Task: estimate the PBEsol result for LiBGeSe4 (I-4).
Answer: electron effective mass 0.66 m_e